Computed values

formula & symmetry & theory & result \\
\hline
Ba2O5Y2 & C2/m & r2SCAN & cell volume V (Z = 2) 312.7 Å³; volume per atom 17.37 Å³ \\
GeIn8O4Si3 & C2 & r2SCAN & cell volume V 684.8 Å³; number of atoms in the cell 32 \\
Ag2AlO(BO3) & Pna21 & r2SCAN & cell volume V (32 atoms) 421.4 Å³ \\
Nb3S6Ti & P6_322 & r2SCAN & cell volume V (Z = 2) 364.2 Å³ \\
L12 Rh3Ta & - & revTPSS & cell volume V 56.96 Å³; number of atoms in the cell 4 \\
Sn2O3 (tin sesquioxide) & C2/m & r2SCAN+D3(BJ)-ATM & cell volume V 318.6 Å³; number of atoms in the cell 20 \\
La6BO6N3 & Cmc21 & r2SCAN & cell volume V 1008 Å³; number of formula units Z 4; volume per atom 15.75 Å³ \\
Ba2P2Sn & P2_1/c & r2SCAN & cell volume V (Z = 4) 641.2 Å³ \\
Cu3GeMn & P4/nmm & PBE & cell volume V (10 atoms) 135.1 Å³ \\
Hf2SeSi2Zr & Pmmn & LDA & cell volume V (12 atoms) 207.0 Å³ \\
Al4CuRu & P4/mmm & PET-OMAD-S (machine-learned potential) & cell volume V 97.76 Å³; number of atoms in the cell 6; volume per atom 16.29 Å³ \\
Al4CuNiRu2 & P4mm & r2SCAN & cell volume V (8 atoms) 102.8 Å³ \\
Sb2Se3 & P-3m1 & optB88-vdW & cell volume V (Z = 1) 145.4 Å³ \\
Ga2Pt3Sr & P6/mmm & r2SCAN & cell volume V (6 atoms) 110.1 Å³ \\
F6GeNaRb & P312 & PET-MAD-S 1.6 (machine-learned potential) & cell volume V 155.8 Å³; number of formula units Z 1 \\
CuNiSrZn & R3m & SCAN+rVV10 & cell volume V (hexagonal axes) 232.9 Å³; number of formula units Z 3 \\
BiO6SbW & C2 & HSEsol & cell volume V 490.3 Å³; number of atoms in the cell 36 \\
Ag2GaInSe2Te2 & C2 & MS-PBEl & cell volume V 474.2 Å³; number of atoms in the cell 16 \\
rock-salt yttrium arsenide & Fm-3m & MACE-MPA-0 (machine-learned potential) & cell volume V (8 atoms) 199.6 Å³ \\
Fe3Ni3C2 & C2 & PBEsol & cell volume V 153.6 Å³; number of atoms in the cell 16; volume per atom 9.601 Å³ \\
Ag5Ti & P4/mmm & PBEsol & cell volume V 99.43 Å³; number of formula units Z 1; volume per atom 16.57 Å³ \\
HfTa4C5 (tetratantalum hafnium pentacarbide) & Immm & r2SCAN & cell volume V 227.3 Å³; number of atoms in the cell 20 \\
ReNi5 & Cmmm & r2SCAN & cell volume V (Z = 2) 133.1 Å³ \\
Li2O (lithium oxide) & Fm-3m & LDA & cell volume V 94.81 Å³; number of atoms in the cell 12 \\